Co2Ga2Mn2TiZr [No. 115], SL with (m, n) = (1, 1) by GGA-PBEsol -> formation energy -0.31 eV per atom